Computed values

Fm-3m LiCl(100) on R-3m RbNdO2(10-14) by r2SCAN+rVV10 with HSE06 band edges (remark: 4f levels left out) → valence offset (film less substrate) -1.90 eV, conduction offset (film less substrate) 1.21 eV
I-42d ZnSiAs2(100) grown on F-43m ZnS(100), lattice match 2 by r2SCAN+rVV10 (remark: not checked against measurements) → valence offset (film less substrate) 0.97 eV, conduction offset (film less substrate) -0.41 eV
Pbcn AlTaO4(010) grown on P42/mnm TiO2(100) by r2SCAN+rVV10 with HSE06 band edges → valence offset (film less substrate) 0.246 eV, conduction offset (film less substrate) 1.85 eV
C2/m As2Te3(100) grown on P-3m1 TiS2(0001) by r2SCAN+rVV10 with HSE06 band edges → valence offset (film less substrate) 0.15 eV, conduction offset (film less substrate) 0.20 eV
P-3m1 SrZn2As2(10-11) on Fddd SrN6(011) by r2SCAN+rVV10 with HSE06 band edges → valence offset (film less substrate) 3.61 eV, conduction offset (film less substrate) -0.214 eV
P4mm BaTiO3(110) grown on Pm-3m Ca3PN(110) by r2SCAN+rVV10 with HSE06 band edges → valence offset (film less substrate) -3.39 eV, conduction offset (film less substrate) -1.72 eV
P21/c Ba2TiO4(10-1) grown on P21/m ZrS3(001) by r2SCAN+rVV10 with HSE06 band edges → valence offset (film less substrate) 0.13 eV, conduction offset (film less substrate) 3.93 eV
R3m ZrCl2(0001) grown on Pm-3m CsPbBr3(110) by r2SCAN+rVV10 with HSE06 band edges → valence offset (film less substrate) 0.976 eV, conduction offset (film less substrate) 1.32 eV
Pnma LaScO3(100) grown on Pm-3m PbTiO3(110) by r2SCAN+rVV10 with HSE06 band edges → valence offset (film less substrate) -0.788 eV, conduction offset (film less substrate) 2.34 eV
F-43m BeSe(100) on I-4 ZnIn2Se4(100) by r2SCAN+rVV10 with HSE06 band edges → valence offset (film less substrate) -0.11 eV, conduction offset (film less substrate) 1.41 eV
C2/c ZrMo2O8(20-1) grown on Cmcm BaZnOS(001) by r2SCAN+rVV10 with HSE06 band edges → valence offset (film less substrate) -3.59 eV, conduction offset (film less substrate) -2.64 eV
P63/mmc BaAgP(10-10) on Cmcm BaZnOS(010) by r2SCAN+rVV10 with HSE06 band edges → valence offset (film less substrate) 2.75 eV, conduction offset (film less substrate) 0.11 eV
Fm-3m SrO(100) grown on Fd-3m ZnCr2O4(100) by r2SCAN+rVV10 with HSE06 band edges → valence offset (film less substrate) 0.26 eV, conduction offset (film less substrate) 0.77 eV
Fm-3m CaF2(111) grown on Pm-3m KMgF3(100) by r2SCAN+rVV10 with HSE06 band edges → valence offset (film less substrate) -0.416 eV, conduction offset (film less substrate) -0.721 eV
R-3m Ba3Nb2O8(0001) grown on Fm-3m ThO2(111) by r2SCAN+rVV10 with HSE06 band edges → valence offset (film less substrate) -0.646 eV, conduction offset (film less substrate) -0.487 eV
P4/nmm BaHfN2(001) on Pnma BaH2(001) by r2SCAN+rVV10 with HSE06 band edges → valence offset (film less substrate) 1.62 eV
P63mc BeO(11-20) grown on F-43m AlSb(110) by r2SCAN+rVV10 with HSE06 band edges → valence offset (film less substrate) -4.59 eV, conduction offset (film less substrate) 3.45 eV
P4/nmm BaHfN2(001) on F-43m CdTe(100) by r2SCAN+rVV10 with HSE06 band edges → valence offset (film less substrate) 0.39 eV, conduction offset (film less substrate) 1.24 eV
P-4m2 AlGaAs2(100) [zincblende (110)] grown on I-42d ZnSnAs2(110) by r2SCAN+rVV10 with HSE06 band edges (remark: not checked against measurements) → valence offset (film less substrate) -0.42 eV, conduction offset (film less substrate) 0.68 eV
P63/mmc InSe(0001) grown on Fm-3m PbS(111) by r2SCAN+rVV10 with HSE06 band edges → valence offset (film less substrate) -1.16 eV
R-3m KPrO2(0001) grown on P42/nmc HfO2(101) by r2SCAN+rVV10 with HSE06 band edges (remark: 4f levels left out) → valence offset (film less substrate) 5.22 eV, conduction offset (film less substrate) 3.94 eV
F-43m ZnS(100) grown on I-42m Cu2ZnGeS4(001) by r2SCAN+rVV10 with HSE06 band edges → valence offset (film less substrate) -0.10 eV, conduction offset (film less substrate) 1.64 eV
I4/mmm Sr4P2O(001) on Fm-3m BaSe(100), fit 2 by r2SCAN+rVV10 with HSE06 band edges → valence offset (film less substrate) 1.44 eV, conduction offset (film less substrate) 0.681 eV
R-3 SbI3(01-12) grown on F-43m InP(111)B by r2SCAN+rVV10 with HSE06 band edges → valence offset (film less substrate) -0.185 eV, conduction offset (film less substrate) 0.622 eV
Pbca PdS2(001) grown on Cmc21 Ca3Ti2O7(100) by r2SCAN+rVV10 with HSE06 band edges → valence offset (film less substrate) 0.587 eV, conduction offset (film less substrate) -2.54 eV
Pmc21 ScAlN2(010) [wurtzite (10-10)] grown on I-42d SiO2(001) by r2SCAN+rVV10 with HSE06 band edges → valence offset (film less substrate) 2.08 eV, conduction offset (film less substrate) -1.53 eV
P42/mnm MgF2(101) grown on I4/mmm KAgO(110) by r2SCAN+rVV10 with HSE06 band edges → valence offset (film less substrate) -3.83 eV, conduction offset (film less substrate) 2.84 eV
F-43m GaAs(110) grown on P-4m2 AlInP2(100) [zincblende (110)], lattice match 3 by r2SCAN+rVV10 with dielectric-dependent hybrid r2SCAN band edges (remark: this method missed its lab check) → valence offset (film less substrate) 0.67 eV, conduction offset (film less substrate) -0.35 eV; vs measured: the interface of GaAs with In0.5Al0.5P: valence band offset = 0.62 eV (GaAs's edge is the higher), conduction band offset = 0.31 eV (In0.5Al0.5P's edge is the higher)
P63/mmc SrIn2P2(0001) grown on I-42m Cu2CdSiTe4(110) by r2SCAN+rVV10 with HSE06 band edges → valence offset (film less substrate) 0.13 eV, conduction offset (film less substrate) -0.01 eV
C2/c SrGeO3(10-1) grown on P42/mnm TiO2(110) by r2SCAN+rVV10 with HSE06 band edges → valence offset (film less substrate) -1.15 eV, conduction offset (film less substrate) 0.75 eV
Pnma Sb2S3(100) on Fm-3m PrN(100) by r2SCAN+rVV10 with HSE06 band edges (remark: 4f levels left out) → valence offset (film less substrate) -1.45 eV, conduction offset (film less substrate) -0.0813 eV
P4/nmm ThOTe(001) grown on Fd-3m Ge(100), lattice match 4 by r2SCAN+rVV10 with HSE06 band edges → valence offset (film less substrate) -0.675 eV, conduction offset (film less substrate) -0.804 eV